First-principles data

tetragonal LaIn2Pb [P4/mmm, No. 123]
functional: DFT-r2SCAN
energy above hull: 4 meV/atom
cohesive energy: 3.47 eV/atom
states at Fermi level: 0.52 per eV per atom
unenhanced Sommerfeld coefficient: 4.92 mJ/(mol K²)
density: 8.50 g/cm³
formation energy with spin-orbit coupling: -0.592 eV/atom

LiMgPdSn-type VCoRuSi
functional: DFT-r2SCAN
energy above hull: 18 meV/atom
cohesive energy: 5.63 eV/atom
states at Fermi level: 0.31 per eV per atom
unenhanced Sommerfeld coefficient: 2.96 mJ/(mol K²)
density: 8.14 g/cm³

Ni8GaGe2 [C2/m]
functional: DFT-r2SCAN
energy above hull: 72 meV/atom
cohesive energy: 4.54 eV/atom
states at Fermi level: 0.72 per eV per atom
unenhanced Sommerfeld coefficient: 18.7 mJ/(mol K²)
density: 9.14 g/cm³

tetragonal Cu2Au3 [I4/mmm, No. 139]
functional: DFT-r2SCAN
energy above hull: 0.0 meV/atom
cohesive energy: 3.66 eV/atom
states at Fermi level: 0.28 per eV per atom
unenhanced Sommerfeld coefficient: 3.30 mJ/(mol K²)
density: 15.74 g/cm³
formation energy with spin-orbit coupling: -0.059 eV/atom

monoclinic Mg2Zn2Ga7 [C2/m, No. 12]
functional: DFT-r2SCAN
energy above hull: 98 meV/atom
cohesive energy: 2.38 eV/atom
states at Fermi level: 0.30 per eV per atom
unenhanced Sommerfeld coefficient: 7.8 mJ/(mol K²)
density: 5.46 g/cm³

tetragonal Ni2RhPtSi2 [P4mm, No. 99]
functional: DFT-r2SCAN
energy above hull: 0.0 meV/atom
cohesive energy: 5.66 eV/atom
states at Fermi level: 0.35 per eV per atom
unenhanced Sommerfeld coefficient: 4.92 mJ/(mol K²)
density: 10.59 g/cm³
formation energy with spin-orbit coupling: -0.687 eV/atom

tetragonal RuZnGe4 [I4/mcm, No. 140]
functional: DFT-r2SCAN
energy above hull: 92 meV/atom
cohesive energy: 3.93 eV/atom
states at Fermi level: 0.11 per eV per atom
unenhanced Sommerfeld coefficient: 1.62 mJ/(mol K²)
density: 7.79 g/cm³

EuAl3CmO7 [Cmm2]
functional: DFT-r2SCAN
energy above hull: 2 meV/atom
cohesive energy: 6.41 eV/atom
states at Fermi level: 0.05 per eV per atom
unenhanced Sommerfeld coefficient: 0.14 ×10⁻⁴ k_B/K per atom
density: 6.20 g/cm³
net moment: 0.00 μB per formula unit

cubic ErTl [Pm-3m, No. 221]
functional: DFT-r2SCAN
remark: 4f levels left out
energy above hull: 20 meV/atom
states at Fermi level: 0.73 per eV per atom
unenhanced Sommerfeld coefficient: 3.42 mJ/(mol K²)
density: 11.83 g/cm³
formation energy with spin-orbit coupling: -0.457 eV/atom

rhombohedral CaYMg2Au4 [R-3m, No. 166]
functional: DFT-r2SCAN
energy above hull: 34 meV/atom
cohesive energy: 3.66 eV/atom
states at Fermi level: 0.53 per eV per atom
unenhanced Sommerfeld coefficient: 10.08 mJ/(mol K²)
density: 9.72 g/cm³
formation energy with spin-orbit coupling: -0.755 eV/atom

ScNb2Ru3 [P4/mmm]
functional: DFT-r2SCAN
energy above hull: 30 meV/atom
cohesive energy: 6.43 eV/atom
states at Fermi level: 0.56 per eV per atom
unenhanced Sommerfeld coefficient: 7.86 mJ/(mol K²)
density: 9.27 g/cm³

monoclinic Tl3CdBr6 [P21/c, No. 14]
functional: r²SCAN+rVV10
energy above hull: 59 meV/atom
cohesive energy: 2.60 eV/atom
states at Fermi level: 0.36 per eV per atom
unenhanced Sommerfeld coefficient: 8.6 mJ/(mol K²)
density: 6.29 g/cm³
formation energy with spin-orbit coupling: -0.822 eV/atom

monoclinic CaFeIrC2 [Cm, No. 8]
functional: DFT-r2SCAN
energy above hull: 395 meV/atom
cohesive energy: 5.67 eV/atom
states at Fermi level: 0.23 per eV per atom
unenhanced Sommerfeld coefficient: 2.65 mJ/(mol K²)
density: 7.69 g/cm³
formation energy with spin-orbit coupling: 0.155 eV/atom

tetragonal Y2Pd4InSi3 [P-4m2, No. 115]
functional: DFT-r2SCAN
energy above hull: 67 meV/atom
cohesive energy: 4.97 eV/atom
states at Fermi level: 0.47 per eV per atom
unenhanced Sommerfeld coefficient: 11.0 mJ/(mol K²)
density: 7.36 g/cm³

orthorhombic SrPt2In [Pmma, No. 51]
functional: DFT-r2SCAN
energy above hull: 95 meV/atom
cohesive energy: 4.66 eV/atom
states at Fermi level: 0.46 per eV per atom
unenhanced Sommerfeld coefficient: 4.36 mJ/(mol K²)
density: 10.82 g/cm³
formation energy with spin-orbit coupling: -0.736 eV/atom

trigonal Na8BaSr3 [P3m1, No. 156]
functional: DFT-r2SCAN
energy above hull: 1 meV/atom
cohesive energy: 1.34 eV/atom
states at Fermi level: 0.72 per eV per atom
unenhanced Sommerfeld coefficient: 20.4 mJ/(mol K²)
density: 1.82 g/cm³